First-principles data

crystal & symmetry & functional & optical absorption per unit volume of a small spherical particle in water between 400 and 700 nm [μm²/μm³] & optical absorption per unit volume of a small spherical particle in water between 700 and 1350 nm [μm²/μm³] \\
\hline
Ga₈Cu₃Sc₃ & #71 & DFT (r2SCAN) & 10 & 3.6 \\
ordered Hf₀.₅Zr₀.₅Si & #31 & DFT (r2SCAN) & 14 & 4.8 \\
In₈La & #139 & DFT (r2SCAN) & 6.5 & 1.7 \\
ordered In₀.₅Ga₀.₅Sn₃ & #123 & DFT (r2SCAN) & 3.9 & 1.3 \\
AuPt₁₂Hf₃ & #123 & DFT (r2SCAN) & 10 & 3.6 \\
GaMg₂Ba₂ & #15 & DFT (r2SCAN) & 21 & 5.6 \\
Fe3Co3Si2 & R3m & DFT (r2SCAN) & 13 & 6.9 \\
RhMg₄La & #51 & DFT (r2SCAN) & 24 & 5.1 \\
Sn₂InSc₃ & #15 & DFT (r2SCAN) & 14 & 4.8 \\
IrCo₅ & #65 & DFT (r2SCAN) & 12 & 3.8 \\
SrK₈Te₆ & #121 & r2SCAN+rVV10 & 0.71 & 15 \\
YLaC₄ & #12 & DFT (r2SCAN) & 65 & 3.3 \\
Bi₃Pd₁₂Zr & #123 & DFT (r2SCAN) & 13 & 4.0 \\
AgSr₂Si₂ & #12 & DFT (r2SCAN) & 15 & 7.0 \\
ZnFe₂Ti & #123 & DFT (r2SCAN) & 14 & 4.7 \\
Y₂NS & #166 & DFT (r2SCAN) & 27 & 14 \\
ZrHf₂C₂ & #166 & DFT (r2SCAN) & 14 & 7.7 \\
VNbGe₄ & #12 & DFT (r2SCAN) & 8.9 & 4.2 \\
AlMoNbTi & #99 & DFT (r2SCAN) & 9.7 & 3.1 \\
La8GeTe4S3 & R-3m & r2SCAN+rVV10 & 16 & 17 \\
Sn₂GaFe₃ & #191 & DFT (r2SCAN) & 12 & 4.6 \\
MnPdPt4As & P4/mmm & DFT (r2SCAN) & 12 & 3.7 \\
IrRh₄Cr & #65 & DFT (r2SCAN) & 7.3 & 2.2 \\
WMo2Ga8 & C2/m & DFT (r2SCAN) & 5.9 & 1.7 \\
Y6CP2Te3 & C2/m & DFT (r2SCAN) & 9.6 & 9.7 \\
Sc6Sn2Sb & P-62m & DFT (r2SCAN) & 16 & 5.5 \\
TiNiSb & F-43m & DFT (r2SCAN) & 7.8 & 4.4 \\
Al₂GaV & #119 & DFT (r2SCAN) & 7.6 & 2.1 \\
CaY2CSb & P4/mmm & DFT (r2SCAN) & 13 & 11 \\
Al₄Pt₄Pd₅ & #87 & DFT (r2SCAN) & 20 & 5.1 \\
L10 PtCr & - & DFT (r2SCAN) & 7.5 & 4.4 \\
GaFeMn & #107 & DFT (r2SCAN) & 18 & 7.5 \\